compound; space group; system; functional; thermopower at 900 K for a doping level of 1e+18 cm⁻³ [uV/K]; thermopower at 900 K for a doping level of 1e+19 cm⁻³ [uV/K]; thermopower at 900 K for a doping level of 1e+20 cm⁻³ [uV/K]; thermopower at 900 K for a doping level of 1e+21 cm⁻³ [uV/K]
Au3AsS3; R3c, #161; electrons in the conduction band; r2SCAN + SOC; -674; -476; -282; -100